Computed values

ytterbium nickel silicide (YbNi2Si2) (I4/mmm) / r2SCAN / number of 3p electrons per silicon atom in filled states: 3.0 / mean energy of the filled silicon 3p states measured from the Fermi level: -3.66 eV
LaNi9Ge2 (I41/amd) / r2SCAN / number of 4s electrons per germanium atom in filled states: 1.4 / mean energy of the filled germanium 4s states measured from the Fermi level: -9.99 eV / number of 4p electrons per germanium atom in filled states: 3.1 / mean energy of the filled germanium 4p states measured from the Fermi level: -4.65 eV
La-Pt-Cu-Al compound La2Pt4CuAl3 (P-4m2) / r2SCAN / number of 3d electrons per copper atom in filled states: 9.7 / mean energy of the filled copper 3d states measured from the Fermi level: -2.79 eV / number of 3p electrons per aluminum atom in filled states: 2.1 / mean energy of the filled aluminum 3p states measured from the Fermi level: -3.35 eV
C12H18Cl2N2O2 (P-1) / r2SCAN+rVV10 / number of 2p electrons per nitrogen atom in filled states: 2.8 / barycentre of the filled part of the N 2p band referenced to the valence band edge E_v: -6.12 eV / number of 3p electrons per chlorine atom in filled states: 5.7 / barycentre of the filled part of the Cl 3p band referenced to the valence band edge E_v: -0.44 eV